When Cs3SF (Pm-3m) is calculated with LDA, the unit cell volume is 157.5 Å³ and the number of atoms in the cell is 5.
When Hg2P2Se6 (C2/c) is calculated with r2SCAN+rVV10, the unit cell volume (40 atoms) is 1019 Å³.
We ran LDA on ZnGeSe (P3m1) and found that its unit cell volume is 55.14 Å³ and its number of atoms in the cell is 3.
We ran r²SCAN on Pd2BiSb (Pbcm) and found that its unit cell volume is 346.1 Å³, its number of atoms in the cell is 16 and its volume per atom is 21.63 Å³.
When Tb2Co3Ge5 (Ibam) is calculated with r²SCAN, the unit cell volume is 644.4 Å³ and the number of atoms in the cell is 40.
When NaLiSc2Te4 (I-4) is calculated with r²SCAN, the unit cell volume (16 atoms) is 582.2 Å³.
When La4Ti2MgZnN2 (I4/mmm) is calculated with HISS, the unit cell volume is 467.1 Å³ and the number of formula units Z is 2.
We ran GGA-PBEsol on InWN3 (R3c) and found that its unit cell volume (hexagonal axes, Z = 6) is 359.0 Å³ and its volume per atom is 11.97 Å³.
When B11 TiCu is calculated with GGA-PBE, the unit cell volume is 57.69 Å³, the number of formula units Z is 2 and the volume per atom is 14.42 Å³.
When Cd3HgS4 (Cmmm) is calculated with r²SCAN, the unit cell volume is 330.4 Å³ and the number of formula units Z is 2.
We ran SevenNet-0+D3(BJ) (machine-learned potential) on KCdSb (P4/nmm) and found that its unit cell volume (6 atoms) is 187.3 Å³ and its volume per atom is 31.21 Å³.
When alpha-cesium chloride is calculated with vdW-DF-cx, the unit cell volume is 65.21 Å³, the number of atoms in the cell is 2 and the volume per atom is 32.61 Å³.
When TbInZrS5 (Pnma) is calculated with r2SCAN+rVV10, the unit cell volume is 700.2 Å³ and the number of formula units Z is 4.
We ran HSE06+D3 on Mo2TcO8 (C2/m) and found that its unit cell volume (22 atoms) is 301.2 Å³.
We ran PBEsol+D3 on ordered Mg0.5Zn0.5O (R-3m) and found that its unit cell volume (hexagonal axes) is 225.9 Å³ and its number of atoms in the cell is 24.
We ran PET-MAD-S 1.6 (machine-learned potential) on Rb2KPdCl4F2 (C2/m) and found that its unit cell volume is 511.9 Å³, its number of atoms in the cell is 20 and its volume per atom is 25.59 Å³.